DFT results

Calculations on Mg3Ni3O8Pt in R-3m with r2SCAN+U and HSE06 yield a highest longitudinal-optic (LO) polar mode frequency of 668 cm-1.
Calculations on rock-salt CdS in Fm-3m with r²SCAN yield a highest longitudinal-optic (LO) polar mode frequency of 268 cm-1. Measurements on CdS (phase not stated) find a zone-centre LO phonon of 305 cm⁻¹ (single crystal, 80 K, A1 and E1 not separated, Raman scattering).
With r²SCAN, we obtain for Y2Si3O3N4 in P-421m a highest longitudinal-optic (LO) polar mode frequency of 1065 cm-1.
With r²SCAN, we obtain for Ba3SrSi2 in Pmc21 a highest longitudinal-optic (LO) polar mode frequency of 231 cm-1.
With r²SCAN, we obtain for chalcopyrite cadmium silicon arsenide in I-42d a highest longitudinal-optic (LO) polar mode frequency of 399 cm-1.
With r²SCAN, we obtain for CaMg2MoN4 in Pmn2_1 a highest longitudinal-optic (LO) polar mode frequency of 901 cm-1.
Calculations on PtN2S2 in C2/m with r2SCAN and r2SCAN+rVV10 yield a highest longitudinal-optic (LO) polar mode frequency of 333 cm-1.
Calculations on SrCa4P8 in C2/m with r²SCAN yield a highest longitudinal-optic (LO) polar mode frequency of 493 cm-1.
With r²SCAN, we obtain for InO3Ta in C2/m a highest longitudinal-optic (LO) polar mode frequency of 918 cm-1.
Calculations on yttrium heptatantalate (YTa7O19) in P-6c2 with r²SCAN yield a highest longitudinal-optic (LO) polar mode frequency of 991 cm-1.
With r2SCAN and r2SCAN+rVV10, we obtain for Se4SnZn2 in I-42m a highest longitudinal-optic (LO) polar mode frequency of 250 cm-1.
With r²SCAN, we obtain for CaO6Pt3 in Cmmm a highest longitudinal-optic (LO) polar mode frequency of 685 cm-1.
With r²SCAN, we obtain for As3NaZn4 in R-3m a highest longitudinal-optic (LO) polar mode frequency of 255 cm-1.
With r²SCAN, we obtain for Na2GeO3 in Cmc21 a highest longitudinal-optic (LO) polar mode frequency of 868 cm-1.
Calculations on CsTmS2 in R-3m with r2SCAN and r2SCAN+rVV10 yield a highest longitudinal-optic (LO) polar mode frequency of 298 cm-1.
Calculations on I2OTa in C2/m with r2SCAN and r2SCAN+rVV10 yield a highest longitudinal-optic (LO) polar mode frequency of 734 cm-1.
Calculations on KNaPrNbO5 in P4/nmm with r²SCAN yield a highest longitudinal-optic (LO) polar mode frequency of 853 cm-1.
Calculations on FKO6Te3 in R-3 with r²SCAN yield a highest longitudinal-optic (LO) polar mode frequency of 752 cm-1.
Calculations on CuInZrSe3 in Cmcm with r²SCAN yield a highest longitudinal-optic (LO) polar mode frequency of 244 cm-1.
With r2SCAN and HSE06, we obtain for SrCaMnS3 in Cmcm a highest longitudinal-optic (LO) polar mode frequency of 349 cm-1.
Calculations on F4MgMn in C2/c with r2SCAN+U and HSE06 yield a highest longitudinal-optic (LO) polar mode frequency of 581 cm-1.
With r²SCAN, we obtain for CuORb in I4/mmm a highest longitudinal-optic (LO) polar mode frequency of 635 cm-1.
With r²SCAN, we obtain for calcium peroxide (CaO2) in Pna2_1 a highest longitudinal-optic (LO) polar mode frequency of 888 cm-1.
Calculations on AsBe2P3Si2 in C2 with r²SCAN yield a highest longitudinal-optic (LO) polar mode frequency of 606 cm-1.